First-principles data

| formula | space group | system | method | result |
|---|---|---|---|---|
| Sc₃NiRu₂Ga₃ intermetallic | P-62m, No. 189 | 99Ru Mössbauer spectrum | r2SCAN | isomer shift at Ru nuclei with respect to a metallic Ru absorber -0.04 mm/s; Ru quadrupole coupling constant 0.38 mm/s; EFG tensor eigenvalue Vzz for Ru 4.94 ×10²¹ V/m²; asymmetry parameter η of the Ru EFG tensor 0.00 |
| LaRu2Al3 | Cmcm | 99Ru Mössbauer spectrum | r2SCAN | isomer shift at Ru nuclei with respect to a metallic Ru absorber -0.26 mm/s; Ru quadrupole coupling constant -1.03 mm/s; EFG tensor eigenvalue Vzz for Ru -13.3 ×10²¹ V/m²; asymmetry parameter η of the Ru EFG tensor 0.11 |
| TiRuZn intermetallic | I4mm, No. 107 | 99Ru Mössbauer spectrum | r2SCAN | isomer shift at Ru nuclei with respect to a metallic Ru absorber -0.19 mm/s; Ru quadrupole coupling constant -1.09 mm/s; EFG tensor eigenvalue Vzz for Ru -14.1 ×10²¹ V/m²; asymmetry parameter η of the Ru EFG tensor 0.00 |
| Nb₆CoRu intermetallic | Pm-3, No. 200 | 99Ru Mössbauer spectrum | r2SCAN | isomer shift at Ru nuclei with respect to a metallic Ru absorber 0.19 mm/s; Ru quadrupole coupling constant -0.02 mm/s |
| La₃Ru₂Ag intermetallic | P4/mmm, No. 123 | 99Ru Mössbauer spectrum | r2SCAN | isomer shift at Ru nuclei with respect to a metallic Ru absorber 0.00 mm/s; Ru quadrupole coupling constant 0.20 mm/s; EFG tensor eigenvalue Vzz for Ru 2.59 ×10²¹ V/m²; asymmetry parameter η of the Ru EFG tensor 0.00 |
| La₂RuCu₂ intermetallic | C2/m, No. 12 | 99Ru Mössbauer spectrum | r2SCAN | isomer shift at Ru nuclei with respect to a metallic Ru absorber 0.05 mm/s; Ru quadrupole coupling constant -0.82 mm/s; EFG tensor eigenvalue Vzz for Ru -10.6 ×10²¹ V/m²; asymmetry parameter η of the Ru EFG tensor 0.63 |
| ScZrRuRh intermetallic | F-43m, No. 216 | 99Ru Mössbauer spectrum | r2SCAN | isomer shift at Ru nuclei with respect to a metallic Ru absorber -0.09 mm/s; Ru quadrupole coupling constant 0.00 mm/s |
| manganese nickel ruthenium germanide (MnNiRuGe) | F-43m, No. 216 | 99Ru Mössbauer spectrum | r2SCAN | isomer shift at Ru nuclei with respect to a metallic Ru absorber -0.42 mm/s; Ru quadrupole coupling constant 0.00 mm/s |
| CaRuIrGe2 | I-4m2 | 99Ru Mössbauer spectrum | r2SCAN | isomer shift at Ru nuclei with respect to a metallic Ru absorber -0.53 mm/s; Ru quadrupole coupling constant 0.17 mm/s; EFG tensor eigenvalue Vzz for Ru 2.24 ×10²¹ V/m²; asymmetry parameter η of the Ru EFG tensor 0.00 |
| Sc3RuGa3 | C2/m | 99Ru Mössbauer spectrum | r2SCAN | isomer shift at Ru nuclei with respect to a metallic Ru absorber -0.10 mm/s; Ru quadrupole coupling constant -0.65 mm/s; EFG tensor eigenvalue Vzz for Ru -8.39 ×10²¹ V/m²; asymmetry parameter η of the Ru EFG tensor 0.80 |
| NiRuP | P4/nmm | 99Ru Mössbauer spectrum | r2SCAN | isomer shift at Ru nuclei with respect to a metallic Ru absorber -0.44 mm/s; Ru quadrupole coupling constant 0.20 mm/s; EFG tensor eigenvalue Vzz for Ru 2.56 ×10²¹ V/m²; asymmetry parameter η of the Ru EFG tensor 0.47 |
| RuLa₄SeS₂ | P2/m, No. 10 | 99Ru Mössbauer spectrum | r2SCAN+rVV10 | isomer shift at Ru nuclei with respect to a metallic Ru absorber 0.53 mm/s; Ru quadrupole coupling constant 1.04 mm/s; EFG tensor eigenvalue Vzz for Ru 13.4 ×10²¹ V/m²; asymmetry parameter η of the Ru EFG tensor 0.11 |
| Ru₄InSn₆ intermetallic | I-42m, No. 121 | 99Ru Mössbauer spectrum | r2SCAN | isomer shift at Ru nuclei with respect to a metallic Ru absorber -0.55 mm/s; Ru quadrupole coupling constant 0.80 mm/s; EFG tensor eigenvalue Vzz for Ru 10.4 ×10²¹ V/m²; asymmetry parameter η of the Ru EFG tensor 0.27 |
| TiNiRuIr intermetallic | Pmmm, No. 47 | 99Ru Mössbauer spectrum | r2SCAN | isomer shift at Ru nuclei with respect to a metallic Ru absorber -0.02 mm/s; Ru quadrupole coupling constant 0.25 mm/s; EFG tensor eigenvalue Vzz for Ru 3.17 ×10²¹ V/m²; asymmetry parameter η of the Ru EFG tensor 0.68 |
| YRuSn₃ intermetallic | I4mm, No. 107 | 99Ru Mössbauer spectrum | r2SCAN | isomer shift at Ru nuclei with respect to a metallic Ru absorber -0.49 mm/s; Ru quadrupole coupling constant -0.07 mm/s; EFG tensor eigenvalue Vzz for Ru -0.89 ×10²¹ V/m²; asymmetry parameter η of the Ru EFG tensor 0.00 |
| Y3RuGa3Si2 | P-62m | 99Ru Mössbauer spectrum | r2SCAN | isomer shift at Ru nuclei with respect to a metallic Ru absorber -0.36 mm/s; Ru quadrupole coupling constant 0.21 mm/s; EFG tensor eigenvalue Vzz for Ru 2.67 ×10²¹ V/m²; asymmetry parameter η of the Ru EFG tensor 0.00 |
| terbium ruthenium boride (TbRuB₂) | Pnma, No. 62 | 99Ru Mössbauer spectrum | r2SCAN | isomer shift at Ru nuclei with respect to a metallic Ru absorber -0.21 mm/s; Ru quadrupole coupling constant 0.51 mm/s; EFG tensor eigenvalue Vzz for Ru 6.55 ×10²¹ V/m²; asymmetry parameter η of the Ru EFG tensor 0.78 |